## CdPb2Te3 in Immm, #71
HSE06 results
volume of the conventional unit cell: 389.0 Å³
number of atoms in the cell: 12

## C15 Al2Sc
PBEsol results
volume of the conventional unit cell (24 atoms): 426.5 Å³

## Ba3Ge8Si4O27 in C2, #5
HSE06 results
volume of the conventional unit cell (84 atoms): 1079 Å³

## tetragonal strontium hafnate
PET-MAD-S 1.6+D3(BJ) (machine-learned potential) results
volume of the conventional unit cell: 270.8 Å³
number of formula units Z: 4

## SnAu2Ag2 in Cm, #8
SOGGA results
volume of the conventional unit cell (Z = 2): 176.1 Å³
volume per atom: 17.61 Å³

## Y4Mg2Ge3Sb in Amm2, #38
PBEsol results
volume of the conventional unit cell: 451.3 Å³
number of formula units Z: 2

## MgC2 in P42/mnm
LDA results
volume of the conventional unit cell (Z = 2): 73.04 Å³

## HgCa2O3 in Immm, #71
r2SCAN+rVV10 results
volume of the conventional unit cell: 165.3 Å³
number of formula units Z: 2